First-principles data

## orthorhombic LaNiGa (Pnma), (101)-oriented surface
RPBE results
remark: on (101), nearest to Ni
barrier to splitting gaseous N2 in RPBE: 0.41 eV
barrier to splitting adsorbed N2 in RPBE: 0.83 eV
transition-state energy for splitting N2 in RPBE: 0.41 eV
energy of N2's fragments side by side in RPBE: -1.14 eV

## orthorhombic Er2Ni2Ga (Immm), (001)-oriented surface
RPBE results
remark: on (001), nearest to Ni
barrier to splitting gaseous N2 in RPBE: 0.69 eV
barrier to splitting adsorbed N2 in RPBE: 0.99 eV
transition-state energy for splitting N2 in RPBE: 0.69 eV
energy of N2's fragments side by side in RPBE: -1.56 eV

## tetragonal NdRuSi (P4/nmm), (001)-oriented surface
RPBE results
remark: on (001), nearest to Si
barrier to splitting gaseous N2 in RPBE: 0.95 eV
energy of N2's fragments side by side in RPBE: -1.63 eV
transition-state energy for splitting N2 in RPBE: 0.95 eV